First-principles data

r²SCAN+rVV10 gives C9H10N6O9Zn (P-1) a nearest neighbours (O–H) of 0.97 Å, a nearest neighbours (C–H) of 1.08 Å, a nearest neighbours (C–O) of 1.23 Å, a nearest neighbours (O–N) of 1.23 Å, a nearest neighbours (N–N) of 1.30 Å and a nearest neighbours (C–N) of 1.33 Å. MACE-MPA-0 (machine-learned potential) predicts that AlBGaN3 (Imm2) has a shear modulus (Hill average) of 118.4 GPa, a Young's modulus (Hill average) of 299.2 GPa, a Poisson's ratio (Hill average) of 0.264, a Vickers hardness (empirical estimate) of 17.88 GPa, a longitudinal speed of sound in a polycrystal of 9.072 km/s and a transverse speed of sound in a polycrystal of 5.139 km/s. HSE predicts that an As-for-Te substitution paired with a vacancy on the Cd sublattice in CdTe (remark: As_Te–v_Cd can rearrange into a lower defect) has a binding energy (positive if they attract) (As_Te(-1) + v_Cd(-1) → As_Te–v_Cd(-2)) of 0.15 eV. r²SCAN+rVV10 with HSE06 band edges predicts that a Te interstitial in KNaTe (Pnma) (under the most favorable growth conditions for the defect) has a formation energy with Fermi level in mid gap of 1.38 eV. r²SCAN gives V8N (P42/mnm) a field gradient Vzz (N) of -1.88 ×10²¹ V/m², a field gradient's asymmetry (N) of 0.24, a quadrupole coupling size (N) of 0.930 MHz and a highest NQR line (N) of 0.754 MHz. r²SCAN+rVV10 with HSE06 band edges predicts that a Tl-on-Cu antisite defect in CuSe3ThTl (Cmcm) (under the most favorable growth conditions for the defect) (remark: further charges may be stable) has a formation energy with Fermi level in mid gap of 1.73 eV. r²SCAN+rVV10 gives AgGeInSe4 (I-4) an elastic constant (C11) of 46.4 GPa, an elastic constant (C12) of 18.1 GPa, an elastic constant (C13) of 30.6 GPa, an elastic constant (C33) of 44.3 GPa, an elastic constant (C44) of 21.0 GPa and an elastic constant (C66) of 13.5 GPa. r²SCAN+rVV10 predicts that C12H16CdK2N12O16 (C2/m) has an electrons per atom (filled shells, O 2p) of 4.8, a band centre from the valence band top (filled shells, O 2p) of -2.71 eV, an electrons per atom (filled shells, N 2p) of 4.0, a band centre from the valence band top (filled shells, N 2p) of -4.85 eV, an electrons per atom (filled shells, H 1s) of 0.4 and a band centre from the valence band top (filled shells, H 1s) of -7.08 eV. r²SCAN gives La2PdSn2 (C2/m) an electrons per atom (filled shells, La 5d) of 2.1, a band centre from the Fermi level (filled shells, La 5d) of -2.04 eV, an electrons per atom (filled shells, La 4f) of 0.1, a band centre from the Fermi level (filled shells, La 4f) of -1.52 eV, an electrons per atom (filled shells, Pd 4d) of 9.3 and a band centre from the Fermi level (filled shells, Pd 4d) of -3.08 eV. r²SCAN with spin–orbit coupling predicts that Br3Rh (C2/m) (remark: The undoped crystal's own electrons and holes change the coefficient by 10 μV/K or more up to 10¹⁸ per cm³ at 900 K, and the second set's often at heavier doping and lower temperature too. Those values hang on the gap, and on giving electrons and holes the same relaxation time. r2SCAN usually makes a gap too narrow. HSE06 gives these bands a gap of 2.49 eV) has a undoped conductivity over relaxation time (900 K) of 0.0019 ×10¹⁸ per Ω m s. r²SCAN with HSE06 band edges predicts that a H interstitial defect in carlfriesite (CaO8Te3) (under the most favorable growth conditions for the defect) (remark: further charges may be stable) has a formation energy with Fermi level at valence band top (charge +1) of -1.48 eV and a formation energy with Fermi level at valence band top (charge -1) of 3.82 eV. r²SCAN gives I-type Ir2Si2Yb a colour CIELAB (L*) of 74, a colour CIELAB (a*) of 1, a colour CIELAB (b*) of 7 and a colour CIELAB (C*) of 7. r²SCAN+rVV10 gives As4Ca2PaPu (P2/m) a magnetisation of 0.28 T and a spin polarisation at Fermi level of 99 %. r²SCAN predicts that Sc2Ga2Al (P4/mbm) has an absorption of a small sphere in water (400 to 700 nm) of 15 μm²/μm³ and an absorption of a small sphere in water (700 to 1350 nm) of 5.9 μm²/μm³. r²SCAN gives MnNbPd6 (P4/mmm) a mean Bader charge (Nb) of 1.55 e, a mean Bader charge (Mn) of 0.93 e and a mean Bader charge (Pd) of -0.41 e. r²SCAN gives Fe2ScV (P4/mmm) (remark: metallic, and in good metals electrons carry most of the heat) a bulk over shear modulus of 1.71, a longitudinal sound speed of 5.36 km/s, a transverse sound speed of 3.07 km/s, a mean sound speed of 3.41 km/s, a Debye temperature of 416 K and a minimum lattice thermal conductivity of 1.1 W/(m K).